{"compound": "linzhiite (FeSi₂)", "system": "substitutional rhenium impurity at the silicon site, 1 in 16", "method": "PBEsol+DMFT", "largest lasting moment of a d shell in the paramagnet [μB]": 0.222, "largest instantaneous moment of a d shell [μB]": 1.603}
{"compound": "NbO", "space_group": "Pm3̄m", "system": "neutral vacant oxygen site, O-rich", "method": "r²SCAN", "unrelaxed formation energy [eV]": 6.44, "change of net moment [μB]": 0.0}
{"compound": "Bi2Sb4SeTe8", "space_group": "Cm", "method": "TPSSh", "theoretical smallest direct gap [eV]": 0.614}
{"compound": "TiTaVIr", "space_group": "F4̄3m", "method": "r²SCAN", "bulk modulus [GPa]": 215}